Simulation summary

HSE06 run on C15H17N5O [P-1] finished: calculated E_g^dir = 3.00 eV, calculated band gap with SOC = 2.95 eV
HSE06 run on Ge3 O11 Pb5 [P-6] finished: calculated E_g^dir = 3.46 eV, calculated band gap with SOC = 3.24 eV, calculated lowest direct bandgap including spin-orbit interaction = 3.29 eV; vs observed: Ge3 O11 Pb5 (P3): band gap = 3.2 eV (single crystal, approximate)
HSE06 run on In7Te10 [R32] finished: calculated E_g^dir = 1.73 eV
r²SCAN run on Li2Ti2VN5 [Ama2] finished: calculated E_g^dir = 1.40 eV
HSE06 run on B2 Br8 Cs1 Li1 [R-3] finished: calculated E_g^dir = 6.03 eV, calculated band gap with SOC = 5.86 eV, calculated lowest direct bandgap including spin-orbit interaction = 5.97 eV
HSE06 run on C1 F20 In5 N2 O4 Ta5 [P4mm] finished: calculated E_g^dir = 4.18 eV, calculated band gap with SOC = 4.02 eV, ρ = 4.23 g/cc, E_compound − E_competing phases = 28 meV per atom
HSE06 run on As1 Li1 Mo2 O9 [Pmmn] finished: calculated E_g^dir = 4.27 eV, calculated band gap with SOC = 4.26 eV
HSE06 run on Ba3 Ga1 O9 Pu2 [P-3m1] finished: calculated E_g^dir = 1.41 eV